First-principles data

DFT (r2SCAN) gives Sr<sub>2</sub>AgSn in P4/mmm an EFG tensor eigenvalue V<sub>zz</sub> for Sr of -2.32 ×10²¹ V/m², an asymmetry parameter of the electric field gradient at Sr of 0.00, a magnitude of the Sr quadrupole coupling constant of 17.1 MHz, a max. NQR freq. (Sr) of 2.86 MHz, an EFG tensor eigenvalue V<sub>zz</sub> for Ag of 3.16 ×10²¹ V/m² and an asymmetry parameter of the electric field gradient at Ag of 0.00.

r²SCAN+rVV10 gives FrRbAg<sub>2</sub>Te<sub>2</sub> in P-3m1 an EFG tensor eigenvalue V<sub>zz</sub> for Ag of 17.6 ×10²¹ V/m², an asymmetry parameter of the electric field gradient at Ag of 0.00, an EFG tensor eigenvalue V<sub>zz</sub> for Te of -22.5 ×10²¹ V/m² and an asymmetry parameter of the electric field gradient at Te of 0.00.